Calculated properties

Pd5InSe2 (I4/mmm) | r²SCAN+rVV10 | unit cell volume 289.8 Å³ | number of atoms in the cell 16 | volume per atom 18.11 Å³
Ti4Ni4PtGeSi2 (Pm) | DFT (PBE) | unit cell volume (Z = 1) 166.8 Å³